When O5Pb3Ti in P2_1, #4 is calculated with MPB, on r²SCAN with the gap of HSE06, the lower wavelength bound of a waveguide's anomalous-dispersion regime is 705 nm.
We ran MPB, on r²SCAN with the gap of HSE06 on AlGaO6Te in P4_2nm, #102 and found that its lower wavelength bound of a waveguide's anomalous-dispersion regime is 551 nm.